Computed values

DFT-HSE06 predicts that CaHgNi₄ [#216] (remark: doubtful: the cells may be in different spin or electronic states, so their differences needn't come from the stated change) has a unit cell volume of 351.6 Å³ and a number of atoms in the cell of 24.
SevenNet-0 (machine-learned potential) predicts that BaSrZr2O6 [P4/mmm] has a unit cell volume of 150.9 Å³ and a number of formula units Z of 1.